DFT results

Task: estimate the r²SCAN result for GeO$_{5}$Te in P2$_{1}$/c.
Answer: formation energy -1.20 eV/atom

Task: estimate the r²SCAN + spin-orbit coupling result for BrCa$_{2}$Cl$_{3}$ in C2/m.
Answer: r2SCAN band gap with spin-orbit coupling 5.38 eV

Q: What does r²SCAN give for monoclinic Ta15SnGeC14 in P2_1/m?
A: The magnetic moment per atom is 0.00 μ_B/atom.

Q: What does r²SCAN give for Sc3TiIn4 in P4/mmm?
A: The G-modulus is 50.0 GPa, the Young's modulus E is 123 GPa, the lateral contraction ratio ν is 0.23, the crystal density is 6.21 g/cm^3, the bulk modulus is 77.2 GPa and the universal anisotropy is 0.25.

Q: What does r²SCAN give for a (100)-oriented surface of Ba$_{2}$Ge in Pnma (top layer Ba, then Ba and 2 Ge) (remark: The ionisation energy lies outside the usual range, so it may be wrong)?
A: The outward relaxation of surface Ba atoms relative to the slab center is -0.39 Å.

Q: What does r²SCAN+U give for Mg14FeCrO16 in Pmmm?
A: The energy separation to the next valence band of the same spin is 1.51 eV.

Task: estimate the r²SCAN result for AsFe$_{5}$ in Cmmm.
Answer: maximum ρλ over the transport axes 13.6 ×10⁻¹⁶ Ω m² and spin polarization P of the electric current 56 %

Task: estimate the r²SCAN result for RhS$_{2}$ (rhodium disulfide) in Pa-3.
Answer: vibrational Helmholtz energy A$_{vib}$ at 50 K 41 meV atom⁻¹, vibrational Helmholtz energy A$_{vib}$ at 100 K 39 meV atom⁻¹, vibrational Helmholtz energy A$_{vib}$ at 200 K 26 meV atom⁻¹, vibrational Helmholtz energy A$_{vib}$ at 298 K 3 meV atom⁻¹, vibrational Helmholtz energy A$_{vib}$ at 600 K -108 meV atom⁻¹ and vibrational Helmholtz energy A$_{vib}$ at 1000 K -314 meV atom⁻¹

Q: What does r²SCAN give for O on C's site next to interstitial C in C in Fd-3m?
A: The E$_{b}$ (energy cost of separating the pair) for ($\mathrm{O_{C}}$-$\mathrm{C_{i}}$)$^{0}$ from $\mathrm{O_{C}}^{0}$ + $\mathrm{C_{i}}^{0}$ is 9.10 eV.

Task: estimate the PBEsol result for In$_{8}$Zn in I4/mmm (at a pressure of 2 GPa).
Answer: electronic density of states near the Fermi level (within about 0.2 eV) 0.420 states/eV per atom

Task: estimate the r²SCAN result for scottyite (BaCu$_{2}$O$_{7}$Si$_{2}$).
Answer: electron effective mass for density of states calculations 11 mₑ, effective density of states in the conduction band at room temperature 9.4e+20 cm⁻³, splitting between the lowest CB and the next like-spin CB 0.00 eV, m$_{h}$* 12 mₑ, m$_{dh}$* 12 mₑ and effective valence band density of states (300 K) 1.1e+21 cm⁻³

Q: What does r²SCAN with HSE06 band edges give for a copper vacancy defect (VCu) in AgCu$_{2}$PS$_{4}$ in I-42m?
A: The (0/-) CTL above the VBM is 0.10 eV and the (0/-) CTL below the CBM is 2.43 eV.